Calculated properties

With r2SCAN+U, we obtain for MnO₁₂Sb₄ (space group No. 1) a cell volume V (17 atoms) of 200.6 Å³.

Calculations on CoO₆Pb₂Pu (space group No. 12) with r2SCAN+U yield a cell volume V of 279.8 Å³ and a number of atoms in the cell of 20.

Calculations on Al₄TaTi (space group No. 38) with PET-MAD-S 1.6 (machine-learned potential) yield a cell volume V of 188.7 Å³ and a number of atoms in the cell of 12.

Calculations on LuSiO (space group R-3m) with r2SCANh yield a cell volume V (hexagonal axes) of 293.4 Å³ and a number of atoms in the cell of 18.

Calculations on HOsP₃Si₃ (space group No. 36) with r²SCAN yield a cell volume V (32 atoms) of 484.5 Å³ and a volume per atom of 15.14 Å³.

Calculations on Hg₂Pb₂Se₅Sn (space group No. 107) with GGA-PBEsol yield a cell volume V of 515.3 Å³ and a number of formula units Z of 2.

Calculations on CuH₁₂N₄O₈Re₂ (space group No. 2) with r2SCAN+U+rVV10 yield a cell volume V of 274.3 Å³ and a number of atoms in the cell of 27.

With r2SCAN+rVV10, we obtain for AuO₄₈Ru₁₁ (space group No. 1) a cell volume V (60 atoms) of 891.6 Å³ and a volume per atom of 14.86 Å³.

Calculations on Ge₂O₈SiZr (space group No. 6) with r²SCAN yield a cell volume V of 117.7 Å³, a number of atoms in the cell of 12 and a volume per atom of 9.808 Å³.

With BLYP, we obtain for ilmenite zinc tin trioxide a cell volume V (hexagonal axes, Z = 6) of 374.3 Å³.

With PET-OMAD-S (machine-learned potential), we obtain for As₃NZr₄ (space group No. 221) a cell volume V of 143.8 Å³ and a number of atoms in the cell of 8.

Calculations on Cd₂Hg₂S₂SeTe (space group No. 38) with r²SCAN yield a cell volume V of 463.1 Å³, a number of formula units Z of 2 and a volume per atom of 28.94 Å³.

Calculations on CdHg₃Se₂Te₂ (space group No. 35) with Stillinger-Weber (force field) yield a cell volume V of 493.0 Å³ and a number of formula units Z of 2.

Calculations on BaCaTi2O6 (space group Amm2) with rigid-ion Morse (force field) (remark: doubtful) yield a cell volume V of 242.3 Å³ and a number of formula units Z of 2.

Calculations on ScGaO3 (space group R3c) with GGA-PBE yield a cell volume V (hexagonal axes, 30 atoms) of 330.6 Å³.

Calculations on Nb₂SSe₂ (space group No. 11) with r2SCAN+rVV10 yield a cell volume V of 195.6 Å³ and a number of atoms in the cell of 10.

Calculations on Bi₁₆Mg₇O₄₈Pt (space group No. 69) with r2SCANh yield a cell volume V (Z = 4) of 3658 Å³.

Calculations on ordered Sn₀.₃₇₅Si₀.₁₂₅Ge₀.₅ (space group No. 156) with GGA-PBE yield a cell volume V (8 atoms) of 223.0 Å³ and a volume per atom of 27.88 Å³.

With r²SCAN, we obtain for Hf3Nb2C5 (space group I4/mmm) a cell volume V of 239.9 Å³ and a number of atoms in the cell of 20.

With LDA, we obtain for CaCuGaLa (space group No. 216) a cell volume V (Z = 4) of 362.3 Å³ and a volume per atom of 22.64 Å³.

Calculations on ordered Si₀.₅Ge₀.₅ (space group No. 164) with PW91 yield a cell volume V (4 atoms) of 88.02 Å³ and a volume per atom of 22.01 Å³.

With r²SCAN, we obtain for Mo₅N₈Ni₃ (space group No. 194) a cell volume V (32 atoms) of 309.4 Å³.

With MACE-MPA-0 (machine-learned potential), we obtain for BT2 (BaTi₂O₅) (space group No. 5) a cell volume V of 634.8 Å³ and a number of formula units Z of 6.

With GGA-PBEsol, we obtain for Hf₃Si₂ (space group No. 127) a cell volume V of 175.8 Å³, a number of atoms in the cell of 10 and a volume per atom of 17.58 Å³.

Calculations on BaSe₅Ti₂ (space group No. 11) with r²SCAN yield a cell volume V (Z = 8) of 1634 Å³.

With PET-OMAD-S (machine-learned potential), we obtain for Ir3Sn (space group Pm-3m) a cell volume V of 60.90 Å³, a number of atoms in the cell of 4 and a volume per atom of 15.23 Å³.

With HSE, we obtain for BaBiHZn (space group No. 156) a cell volume V of 98.93 Å³ and a number of atoms in the cell of 4.

With r²SCAN, we obtain for Y2MgF8 (space group C2/m) a cell volume V (Z = 2) of 283.8 Å³.

Calculations on AcS (space group Cmcm) with r²SCAN yield a cell volume V (8 atoms) of 228.8 Å³.

With GGA-PBE, we obtain for cubic dirubidium sulfide a cell volume V of 480.1 Å³, a number of atoms in the cell of 12 and a volume per atom of 40.01 Å³.

Calculations on MoRuV (space group No. 129) with r²SCAN yield a cell volume V (6 atoms) of 85.26 Å³.

With PET-MAD-S 1.6 (machine-learned potential), we obtain for As₂NbO₁₀Ta (space group No. 6) a cell volume V of 173.9 Å³ and a number of formula units Z of 1.